Mg4Pt3AuGa2 (C2, no. 5), +3% biaxial strain in the (001) plane, other dimensions held / DFT-r2SCAN / density of states within about 0.2 eV of the Fermi level: 0.301 states/eV per atom / energy relative to the unstrained cell: 23.24 meV/atom / mean in-plane stress, positive in tension: 6.452 GPa
Mg2Sc6N (Fm-3m, no. 225) / rMS-RPBEl / density of states within about 0.2 eV of the Fermi level: 0.912 states/eV per atom
SnSi4Ge2C (Pm, no. 6), +1% biaxial strain in the (001) plane / optPBE-vdW / density of states within about 0.2 eV of the Fermi level: 0.120 states/eV per atom / energy relative to the unstrained cell: 2.057 meV/atom / mean in-plane stress, positive in tension: 1.651 GPa
VPd6In (P4/mmm, no. 123), at 5 GPa / DFT-r2SCAN / density of states within about 0.2 eV of the Fermi level: 0.598 states/eV per atom / spin polarisation near the Fermi level: 39.57 % / largest spin moment on one atom: 1.434 μB
hafnium monosilicide (HfSi) (Fm-3m, no. 225) / DFT-PBEsol / density of states within about 0.2 eV of the Fermi level: 0.272 states/eV per atom / mean Fermi velocity: 4.458 10⁵ m/s / Drude plasma energy (mean over directions): 2.632 eV / resistivity times mean free path, ρλ (mean over directions): 34.95 10⁻¹⁶ Ω m²
Na3OsS4 (I4/mmm, no. 139) / DFT-r2SCAN / density of states within about 0.2 eV of the Fermi level: 0.600 states/eV per atom
Mg4CuO5 (I4/mmm), (110) surface, 8.4 Å film / DFT (LDA) / density of states within about 0.2 eV of the Fermi level: 0.245 states/eV per atom / spin polarisation near the Fermi level: -33.26 % / largest spin moment on one atom: 0.445 μB
Mg4Al (Immm, no. 71) / DFT (LDA) / density of states within about 0.2 eV of the Fermi level: 0.393 states/eV per atom
Zr4Al (I4/mmm, no. 139) / optB88-vdW / density of states within about 0.2 eV of the Fermi level: 1.172 states/eV per atom
Re3Sn (Pm-3n) / DFT-PBEsol / density of states within about 0.2 eV of the Fermi level: 1.013 states/eV per atom
ZnLaPt (P4/nmm, no. 129) / DFT-r2SCAN / density of states within about 0.2 eV of the Fermi level: 0.608 states/eV per atom / Drude plasma energy (mean over directions): 4.495 eV / Drude plasma energy (in the basal plane): 5.186 eV / Drude plasma energy (along c): 2.614 eV / resistivity times mean free path, ρλ (mean over directions): 13.92 10⁻¹⁶ Ω m² / resistivity times mean free path, ρλ (in the basal plane): 10.60 10⁻¹⁶ Ω m²
Sr4CaZn (P4/mmm, no. 123), -2.4% biaxial strain in the (001) plane / optPBE-vdW / density of states within about 0.2 eV of the Fermi level: 1.121 states/eV per atom / energy relative to the unstrained cell: 4.252 meV/atom / mean in-plane stress, positive in tension: -0.691 GPa
Cu2FeAlO4 (P-3m1) / WC / density of states within about 0.2 eV of the Fermi level: 0.454 states/eV per atom / spin polarisation near the Fermi level: -99.67 % / largest spin moment on one atom: 0.988 μB
CoRu7 (Fm-3m, no. 225) / DFT (LDA) / density of states within about 0.2 eV of the Fermi level: 0.960 states/eV per atom
GaIn2As2Sb (P3m1, no. 156) / DFT-r2SCAN / density of states within about 0.2 eV of the Fermi level: 0.056 states/eV per atom
Mg3Rh2Au (Cmmm, no. 65) / DFT (LDA) / density of states within about 0.2 eV of the Fermi level: 0.231 states/eV per atom
LaPtSn (P-6m2, no. 187), -2.4% biaxial strain in the (11-20) plane / DFT-HSE06 / density of states within about 0.2 eV of the Fermi level: 0.293 states/eV per atom / mean Fermi velocity: 6.495 10⁵ m/s / mean in-plane stress, positive in tension: -2.558 GPa
MnFe4Ni5 (P4/m, no. 83) / BLYP / density of states within about 0.2 eV of the Fermi level: 0.765 states/eV per atom / spin polarisation near the Fermi level: -50.14 % / largest spin moment on one atom: 3.232 μB
NbPt (P2/m, no. 10) / DFT (LDA) / density of states within about 0.2 eV of the Fermi level: 0.561 states/eV per atom
MgCuAgZn6 (Cm, no. 8) / DFT-HSE06 / density of states within about 0.2 eV of the Fermi level: 0.210 states/eV per atom
CsCl-type LiPd (Pm-3m, no. 221), +3% biaxial strain in the (111) plane, other dimensions held / MS-B86bl / density of states within about 0.2 eV of the Fermi level: 0.383 states/eV per atom / mean Fermi velocity: 7.275 10⁵ m/s / energy relative to the unstrained cell: 13.38 meV/atom / mean in-plane stress, positive in tension: 5.544 GPa
Zr3NbAl2C2 (P3m1, no. 156), +2% biaxial strain in the (0001) plane / DFT-HSE06 / density of states within about 0.2 eV of the Fermi level: 0.244 states/eV per atom
NbV5 (P-3m1, no. 164), -1% uniaxial strain along [0001] / DFT-PBEsol / density of states within about 0.2 eV of the Fermi level: 1.584 states/eV per atom / energy relative to the unstrained cell: 0.225 meV/atom / uniaxial stress, positive in tension: -0.829 GPa
LaCoZn (P-6m2, no. 187), on the lattice of LaIrZn / LAK (remark: doubtful: the cells may be in different spin or electronic states, so their differences needn't come from the stated change) / density of states within about 0.2 eV of the Fermi level: 0.977 states/eV per atom / mean Fermi velocity: 2.812 10⁵ m/s